DFT results

Rb3SeF (Pm-3m) | r²SCAN+rVV10 | mass per unit volume: 3.90 g cm⁻³ | E_compound − E_competing phases: -9 meV/atom | cohesive energy (E_coh): 3.15 eV/atom
Ga16Al15Si2As31 (Cm) | r²SCANh | formation energy: -0.53 eV/atom
monoclinic W₃Lu₂O₁₂ (C2/c) | r2SCAN | EFG Vzz (Lu): 2.63 ×10²¹ V/m² | asymmetry parameter η of the Lu EFG tensor: 0.94 | Lu quadrupolar coupling constant CQ (absolute value): 222 MHz | maximum lutetium nuclear quadrupole resonance (NQR) frequency: 42.9 MHz
orthorhombic AuPd₄V (Pmmm) | r²SCAN + SOC | magnetocrystalline anisotropy constant: 0.35 MJ/m³ | MAE: 0.20 meV per magnetic atom
GaN(10-10) (P6₃mc)/MoTe₂(0001) (P6₃/mmc) heterojunction | r²SCAN+rVV10 with HSE06 band edges | hole barrier from GaN into MoTe₂: -1.23 eV | electron barrier from MoTe₂ into GaN: 0.766 eV
La3ZnN (P4/mbm) | r²SCAN+rVV10 | ⟨V_Bader⟩(La): 25.9 Å3 | ⟨V_Bader⟩(Zn): 35.1 Å3 | ⟨V_Bader⟩(N): 14.9 Å3
cubic IrFe₄Nb (F-43m) | r2SCAN | DOS at the Fermi level: 0.98 per eV per atom
trigonal Zr₂HfSe₆ (P-3m1) | r²SCAN+rVV10 | EFG Vzz (Hf): -4.53 ×10²¹ V/m² | asymmetry parameter η of the Hf EFG tensor: 0.00 | Hf quadrupolar coupling constant CQ (absolute value): 369 MHz | maximum hafnium nuclear quadrupole resonance (NQR) frequency: 79.1 MHz | EFG Vzz (Zr): -2.35 ×10²¹ V/m² | asymmetry parameter η of the Zr EFG tensor: 0.00
KLa5Te8 (I-4) | r²SCAN+rVV10 | centroid of the occupied Te 5s PDOS (E_VBM = 0): -10.22 eV | Te 5p electron count per atom (filled states): 4.6 | centroid of the occupied Te 5p PDOS (E_VBM = 0): -1.87 eV
monoclinic CuFeCm₂O₆ (P2₁/c) | r²SCAN+U | effective valence band density of states (300 K): 2.7e+20 per cm³ | ΔE to next VB (same spin): 0.00 eV | separation of the valence-band edges of the two spin channels: 0.13 eV
monoclinic SnPaBr₆ (C2/m) | r²SCAN+rVV10 | electron band mass: 6.90 m_0
VFe4Co (P4/mmm) | r2SCAN | formation energy: -0.13 eV/atom
K3P6N11 (P4132), Na on K's site, site 8c at 0.75 0.75 0.75, in equilibrium with the phases into which the crystal would decompose | r²SCAN with HSE06 band edges | formation energy (EF = Eg/2): 0.19 eV
trigonal PaNaKBr₆ (P-31c) | r²SCAN+rVV10 | modulus of the Pa atomic spin moment with SO coupling: 0.90 μ_B | total spin mag. moment incl. SO coupling: 0.94 μB per formula unit
orthorhombic Bi₃ZnBa (Pmn2₁) | r²SCAN+rVV10 | Zn quadrupolar coupling constant CQ (absolute value): 4.60 MHz | maximum zinc nuclear quadrupole resonance (NQR) frequency: 1.38 MHz
Heusler Fe₂MnSi, [001] axis strained uniaxially by +1.5% | PET-OMat-S (machine-learned potential) | lowest optical-branch frequency at the BZ center (negative for an imaginary mode): 256.2 cm^-1
triclinic Cu₂TiV₃P₆O₂₄ (P1) | HSE06 | largest magnitude of the magnetisation integrated over one V-centred atomic sphere: 1.35 μ_B | largest magnitude of the magnetisation integrated over one Cu-centred atomic sphere: 0.67 μ_B
hexagonal SiP₂O₇ (10-10) surface (P6₃/m), terminated by 2 O (out of P₂O₃), with P₂O (out of P₂O₃) and 2 O beneath, from the bulk band edges | HSE06 | conduction band minimum below the vacuum level: 4.59 eV
orthorhombic Y₅ON₄ (Immm) | r2SCAN | resistivity × MFP, worst axis: 32.7 ×10⁻¹⁶ Ω m²
bloedite (Na₂Mg(SO₄)₂·4H₂O) | r2SCAN | me* (17° from [001]): 0.51 m_0 | me* perpendicular to that axis: 0.54 m_0
trigonal AlHfZrC (P-3m1), keeping the ZrNbAlC lattice | r2SCAN | average nearest-neighbor distance: 2.418 Å | Hf-site bond length averaged over the 3 nearest neighbours: 2.237 Å
monoclinic Ba₄Se₂IBr (P2/m) | r²SCAN+rVV10 | Ba 5p electron count per atom (filled states): 6.0 | occupied Ba 5p band center relative to the Fermi level: -14.97 eV | Se 4p electron count per atom (filled states): 5.4 | occupied Se 4p band center relative to the Fermi level: -3.93 eV | I 5p electron count per atom (filled states): 5.7 | occupied I 5p band center relative to the Fermi level: -5.72 eV
monoclinic C₁₂H₁₄CaN₈ (P2₁/c) | r²SCAN+rVV10 | in-plane effective electron mass m*e,∥: 4.5 m_0 | density of states effective mass for electrons: 5.6 m_0 | effective density of states in the conduction band at room temperature: 3.3e+20 per cm³ | energy separation to the next conduction band: 0.00 eV | valence-band hole effective mass: 6.7 m_0 | in-plane effective mass of holes: 4.8 m_0
cubic ScB₁₂ (Fm-3m), dilute-limit Al incorporation | r2SCAN (remark: it replaces Sc; with a chemical potential of -2.95 eV for the replaced atom) | heat of solution ΔH_sol from the pure element: 1.90 eV
monoclinic C₃H₆N₈O₃ (P2₁/c) | r²SCAN+rVV10 shifted to the HSE06 gap | n∞: 1.80 | ion-clamped dielectric constant: 3.24 | RI at 589 nm: 1.85 | optical birefringence (λ → ∞): 0.452 | Δn at 589 nm: 0.521 | reciprocal dispersive power: 20
triclinic C₁₆H₄Br₄N₄ (P-1) | HSE06+D3 | calculated lowest direct band-gap energy E_dir: 2.324 eV
hexagonal AgF (P6₃/mcm) | r2SCAN | density of states effective mass for electrons: 0.86 m_0 | effective density of states in the conduction band at room temperature: 2e+19 per cm³ | energy separation to the next conduction band: 4.18 eV | valence-band hole effective mass: 3.9 m_0 | valence band DOS mass: 10 m_0 | effective valence band density of states (300 K): 8.2e+20 per cm³
monoclinic GeS (P2₁/m), missing S atom (v_S), in the growth limit that most favours this defect | r²SCAN+rVV10 with HSE06 band edges (remark: further charges may be stable; The perfect crystal gains by a distortion that a defect or a carrier set off in another calculation, so it is probably unstable at 0 K, and these numbers are for the undistorted form) | defect formation energy at the valence band maximum (q = +2): 1.66 eV | defect formation energy at the valence band maximum (q = +1): 1.57 eV | defect formation energy at the valence band maximum (q = 0): 1.32 eV | defect formation energy at the valence band maximum (q = -1): 1.97 eV | defect formation energy at the valence band maximum (q = -2): 2.41 eV
tetragonal In₂CuAgTe₄ (I-4) | r²SCAN+rVV10 | elastic tensor component C16: -0.3 GPa
Sn₂Ti₂ZrS₁₀, 2D sheet | r2SCAN | conduction band minimum below the vacuum level: 5.84 eV
La2FeTe (R-3m) | HSE06 (remark: without LO-TO splitting) | highest-frequency Γ mode without LO–TO splitting: 164 cm^-1
monoclinic SnCs₂Se₄ (C2/m) | r²SCAN+rVV10 | average volume per atom: 37.6 Å3/atom